Simulation summary

Crystal	Symmetry	Case	Theory	Remark	Result	experiment
orthorhombic NbSrO2N	Ima2, No. 46	hole carriers	r²SCAN+SOC	The undoped crystal's own electrons and holes change the coefficient by 10 μV/K or more up to 10¹⁹ per cm³ at 900 K, and the second set's often at heavier doping and lower temperature too. Those values hang on the gap, and on giving electrons and holes the same relaxation time. r2SCAN usually makes a gap too narrow. HSE06 gives these bands a gap of 1.37 eV	S (900 K, doping 1e+18 cm⁻³) 198 uV/K; S (900 K, doping 1e+19 cm⁻³) 479 uV/K; S (900 K, doping 1e+20 cm⁻³) 297 uV/K; S (900 K, doping 1e+21 cm⁻³) 111 uV/K	-
orthorhombic Zn3Ir2Sr	Cmcm, No. 63	-	r²SCAN	-	real part ε1 of the complex permittivity for 633 nm light -0.69; imaginary part of the dielectric function at 633 nm 13	-
Cd2Si2As3P	C2	holes	HSE06+SOC	-	S (600 K, doping 1e+18 cm⁻³) 540 uV/K; S (600 K, doping 1e+19 cm⁻³) 351 uV/K; S (600 K, doping 1e+20 cm⁻³) 203 uV/K; S (600 K, doping 1e+21 cm⁻³) 107 uV/K	-
triclinic CrSi4P4	P1, No. 1	-	r²SCAN	-	logarithmic derivative of the magnetic moment with respect to volume 1.29; incompressibility K 100 GPa	-
rhombohedral InMg2N	R-3m, No. 166	-	r²SCAN	-	indium 5s occupation number per atom 1.4; mean energy of the filled indium 5s states measured from the Fermi level -4.95 eV; indium 5p occupation number per atom 2.3; mean energy of the filled indium 5p states measured from the Fermi level -2.84 eV; nitrogen 2p occupation number per atom 5.1; mean energy of the filled nitrogen 2p states measured from the Fermi level -2.83 eV	-
monoclinic ZnI2O6	P21, No. 4	-	r²SCAN+U	-	formation energy per atom -0.7 eV per atom	-
NaUO3Cl	P21/m	-	r²SCAN+rVV10	-	single-layer ionization energy (IE) 7.79 eV; monolayer electron affinity 5.51 eV; layer thickness between outermost atomic planes 6.65 Å; center-to-center distance between adjacent layers in the bulk 8.65 Å; nearest atom-pair distance across the interlayer gap 3.29 Å	-
monoclinic RbCuSe2O8	C2/m, No. 12	-	r²SCAN	-	Vzz(Rb) 5.58 ×10²¹ V/m²; electric field gradient asymmetry η at the rubidium nucleus 0.11; modulus of the rubidium nuclear quadrupole coupling e²Qq/h 18.0 MHz; position of the highest-frequency peak in the rubidium NQR spectrum 9.02 MHz; Vzz(Cu) -14.6 ×10²¹ V/m²; electric field gradient asymmetry η at the copper nucleus 0.02	-
tetragonal ZnPdSrSb2	P4/nmm, No. 129	-	r²SCAN	-	Vzz(Sr) 3.10 ×10²¹ V/m²; electric field gradient asymmetry η at the strontium nucleus 0.00; modulus of the strontium nuclear quadrupole coupling e²Qq/h 22.8 MHz; position of the highest-frequency peak in the strontium NQR spectrum 3.81 MHz; Vzz(Pd) -4.52 ×10²¹ V/m²; electric field gradient asymmetry η at the palladium nucleus 0.00	-
tetragonal AgLiPdY3	I4/mmm, No. 139	-	r²SCAN	-	cell volume per atom 23 Å^3/atom	-
tetragonal Pd7GeAs2	I4/mmm, No. 139	-	r²SCAN	-	average Bader volume of Pd 16.5 Å^3; average Bader volume of Ge 14.1 Å^3; average Bader volume of As 15.1 Å^3	-
tetragonal Ir5Mn2SiB2	P4/mbm, No. 127	-	r²SCAN	-	magnitude of the Mn spin magnetic moment with spin-orbit coupling 4.05 Bohr magnetons	-
trigonal U2AcRb3O9	P-3m1, No. 164	-	r²SCAN	-	energy separation between the two highest valence bands 0.00 eV	-
(110)-oriented tetragonal Sn2ZnCdCu4S8 surface	P-42m, No. 111	-	r²SCAN	-	E_surf 0.5 J/m²	-
diamond cubic Si	Fd-3m	-	r²SCAN shifted to the HSE06 gap	-	n(0) 3.26; ε_inf 10.7; refractive index at 589 nm 3.62; direct absorption onset at α = 1 μm⁻¹ 3.31 eV; theoretical absorption threshold measured from the band-gap energy 2.17 eV; direct absorption onset at α = 10 μm⁻¹ 3.41 eV	refractive index 3.49 (median index), electronic permittivity 11.9 (300 K)
V3SnC2	P63/mmc	-	r²SCAN	-	rigidity modulus 102 GPa; tensile modulus 259 GPa; Poisson's ratio 0.27; mass per unit volume 6.88 g/cm³; incompressibility K 190 GPa; elastic anisotropy (universal index) 0.06	-